Computed values

Task: estimate the r2SCAN meta-GGA result for Tb3CuSnS7 in P6_3, hexagonal.
Answer: averaged LO-phonon energy ELO 32 meV

Task: estimate the r2SCAN + SOC result for ZnInAlO4 in Cmcm.
Answer: spin splitting of the valence band 0.00 meV, valence-band linear Rashba/Dresselhaus spin-splitting coefficient 0.00 eV Å, conduction-band spin splitting Δc 0.00 meV and SOC-induced spin-splitting parameter α (conduction band) 0.00 eV Å

Q: What does r2SCAN meta-GGA give for ordered Cd0.8Zn0.2Te in R3m, rhombohedral (remark: signs depend on the cell's orientation)?
A: The d33 (SHG) is -85.6 pm/V, the d22 (SHG) is 53.6 pm/V and the d31 (SHG) is 36.5 pm/V.

Q: What does r2SCAN meta-GGA give for SrYIn4O8 in R3m, rhombohedral?
A: The volume is 15.1 Å^3/atom.

Task: estimate the SevenNet-l3i5 (machine-learned potential) result for ordered PbSi0.5Ge1.5 in Imm2, orthorhombic.
Answer: K0 50 GPa

Task: estimate the r2SCAN meta-GGA result for SrLa3Mg4 in Pmmm, orthorhombic.
Answer: Vzz(Sr) 2.68 ×10²¹ V/m², EFG asymmetry parameter η at the Sr site 0.20, Sr quadrupolar coupling constant CQ (absolute value) 19.7 MHz and highest ν_NQR(Sr) 3.28 MHz

Q: What does r2SCAN+rVV10 give for K-struvite (KMgPO4·6H2O) (remark: has imaginary modes)?
A: The largest imaginary phonon frequency is -36 cm^-1, the phonon cutoff frequency is 3528 cm^-1 and the maximum ωLO(Γ) is 3528 cm^-1.

Task: estimate the optB86b-vdW result for SnSSe in R3m, rhombohedral (lattice fixed to that of WSSe).
Answer: density of states N(E) averaged over approximately EF ± 0.2 eV 0.458 states/eV per atom

Q: What does r2SCAN meta-GGA give for AlTa3S6 in P6_3/mcm, hexagonal?
A: The G is 73.2 GPa, the E-modulus is 179 GPa, the Poisson's ratio is 0.22, the D_calc is 7.28 g/cm^3, the bulk modulus under hydrostatic loading is 106 GPa and the universal elastic anisotropy (AU) is 0.19.

Task: estimate the r2SCAN meta-GGA result for TiGeO4 in P2_1/c, monoclinic.
Answer: E above hull 46 meV/atom, atomisation energy per atom 5.85 eV atom⁻¹ and D_calc 5.18 g/cm^3

Q: What does r2SCAN meta-GGA give for La2Ag2O2SeS in P4mm, tetragonal (remark: signs depend on the cell's orientation)?
A: The piezoelectric constant d15 is 6.2 pC/N, the piezoelectric constant d31 is 0.2 pC/N and the piezoelectric constant d33 is 0.4 pC/N.

Q: What does r2SCAN meta-GGA give for ordered SrZn2In0.5Al1.5 in P-4m2, tetragonal?
A: The K0 is 57 GPa.

Task: estimate the r2SCAN+rVV10 result for AgBi5Se8 in F-43m (at 300 K).
Answer: lattice component of thermal conductivity (κl) 0.50 W m⁻¹ K⁻¹, phonon thermal conductivity of the isotopically pure crystal 0.50 W m⁻¹ K⁻¹, phonon thermal conductivity for a grain size of 100 nm 0.44 W m⁻¹ K⁻¹, phonon thermal diffusivity 0.39 mm²/s, constant-volume heat capacity 1.30 MJ/(m³ K) and anharmonic phonon line width in % of frequency (heat-capacity-weighted average) 6.7

Task: estimate the rVV10 result for P2OS2 in Cmc21.
Answer: volume 20.3 Å^3/atom

Task: estimate the r2SCAN meta-GGA result for Ba2YScO5 in Cmc2_1, orthorhombic.
Answer: centre wavenumber of the strongest Raman band 55 cm^-1, percent area of the most intense Raman band 15, Raman efficiency (strongest line) 39 ×10⁻⁹ per cm per sr, total Raman scattering efficiency 260 ×10⁻⁹ per cm per sr and Tr(ε∞)/3 3.95

Q: What does r2SCAN with HSE06 band edges give for the Ni_Cu defect in Sr4Cu2O7 in P2_1/c, monoclinic?
A: The unpaired electron count at charge 0 is 1.

Task: estimate the r2SCAN meta-GGA result for Zr6AuAl in P4/mmm.
Answer: maximum ρλ over the transport axes 20.6 ×10⁻¹⁶ Ω m²

Task: estimate the r2SCAN+rVV10 result for a GaSe/HfSeS van der Waals heterostructure.
Answer: interfacial binding energy (Eb) 12.88 meV Å⁻², interfacial distance 3.467 Å and potential step due to the interface dipole -0.052 eV

Task: estimate the r2SCAN+rVV10 result for LiCdI3 in C2/m, monoclinic.
Answer: volume 36.6 Å^3/atom

Q: What does r2SCAN+U give for Sr2YFeO5 in Cmc2_1, orthorhombic?
A: The rms displacement u_rms of Fe along [100] at T = 298 K is 0.064 Å, the rms displacement of Fe along the b axis at 298 K is 0.071 Å, the rms vibrational amplitude of iron in the c direction at 298 K is 0.083 Å, the rms displacement u_rms of O along [100] at T = 298 K is 0.082 Å, the rms displacement of O along the b axis at 298 K is 0.086 Å and the rms vibrational amplitude of oxygen in the c direction at 298 K is 0.097 Å.

Q: What does DFT (PBEsol) give for half-Heusler ScRhTe?
A: The G_Hill is 52.55 GPa, the polycrystalline Young's modulus (Hill) is 138.3 GPa, the elastic constant C11 is 191.1 GPa, the elastic constant C12 is 91.88 GPa and the elastic constant C44 is 54.62 GPa.

Q: What does r2SCAN+rVV10 give for Gd2NBr2 in P-3m1, trigonal?
A: The magnetization is 1.48 T and the DOS spin polarization at EF is -23 %.

Q: What does r2SCAN+rVV10 shifted to the HSE06 gap give for Ac2TeSe2 in P-3m1, trigonal?
A: The energy at which direct absorption first reaches 1 per micrometre is 3.13 eV, the computed absorption threshold measured from the band-gap energy is 0.52 eV, the energy at which direct absorption first reaches 10 per micrometre is 3.56 eV, the direct optical absorption coefficient α at λ = 589 nm is 0.00 per μm and the limiting efficiency of a 0.5-micrometre-thick solar cell based on the direct absorption spectrum is 2.8 %.

Task: estimate the r2SCAN meta-GGA result for HfMnAl5 in P4/mmm.
Answer: plasma energy ħω_p 2.65 eV, Fermi velocity vF (rms) 3.92 ×10⁵ m/s, resistivity–mean free path product (ρλ) 30.5 ×10⁻¹⁶ Ω m², minimum plasma frequency 2.30 eV, maximum plasma frequency 3.24 eV and product of resistivity and electron mean free path along the most favourable axis 20.7 ×10⁻¹⁶ Ω m²